DFT results

## caesium hexafluoroaluminate (Cs3AlF6) [R-3]
r²SCAN + SOC results
VB spin splitting: 0.00 meV
valence-band linear Rashba/Dresselhaus spin-splitting coefficient: 0.00 eV Å
spin splitting ΔCB: 0.00 meV
spin-splitting coefficient α for conduction electrons: 0.00 eV Å

## Mg3Te2Se [Cc], F on Te's site, site 4a at 0.39 0.08 0.14
r²SCAN+rVV10 with HSE06 band edges results
number of unpaired electrons (q = +1): 0.00
number of unpaired electrons (q = 0): 1
number of unpaired electrons (q = -1): 0.00

## rubidium chloroplatinate (Rb2PtCl6) [Fm-3m], Cl vacancy
hybrid DFT (HSE06) results
(0/1+) charge transition level above the VBM: 1.03 eV
(0/1+) charge transition level below the CBM: 2.12 eV
(1−/0) charge transition level above the VBM: 2.99 eV
(1−/0) charge transition level below the CBM: 0.16 eV

## Al3 Hf2 Mn1 Ti1 [P6mm]
r²SCAN+rVV10 results
remark: doubtful
electronic DOS in a window of about ±0.2 eV centered on the Fermi energy: 0.476 states/eV per atom
spin polarization near the Fermi level: 40.44 %
highest spin moment of any atom: 3.385 μ_B